Calculated properties

Crystal, Space group, Method, Result
V3Se4S2, "P-6m2, hexagonal", r2SCAN+rVV10, cell volume 181.0 Å³; number of formula units Z 1; volume per atom 20.11 Å³
In, "Cmce, orthorhombic", r2SCAN+rVV10, cell volume (8 atoms) 225.9 Å³
PrNaTe2, "R-3m, rhombohedral", PBE, "cell volume (hexagonal axes, Z = 3) 412.6 Å³"
Co3Ni2Si10, Immm, PET-OMat-S (machine-learned potential), cell volume (30 atoms) 387.4 Å³
Al6Ca2Sr, "P6/mmm, hexagonal", r²SCAN, cell volume 217.8 Å³; number of atoms in the cell 9
Al3Zn, "P4/mmm, tetragonal", PBEsol, cell volume (Z = 1) 62.79 Å³
BeK2S2, "Ibam, orthorhombic", r²SCAN, cell volume 470.2 Å³; number of formula units Z 4
AlGa2InAs4, "P-4m2, tetragonal", GFN1-xTB (tight binding), cell volume 190.8 Å³; number of atoms in the cell 8; volume per atom 23.85 Å³
GaPt2TiSr, "I-4m2, tetragonal", LAK, cell volume (10 atoms) 208.3 Å³; volume per atom 20.83 Å³
Hf2CSe, "P63/mmc, hexagonal", r²SCAN, cell volume (8 atoms) 126.8 Å³; volume per atom 15.85 Å³
Al3GaAs4, "P3m1, trigonal", PET-OMAD-S (machine-learned potential), cell volume 182.9 Å³; number of formula units Z 1
TiAuGeSi, P4/nmm, r²SCAN, cell volume 129.5 Å³; number of formula units Z 2; volume per atom 16.19 Å³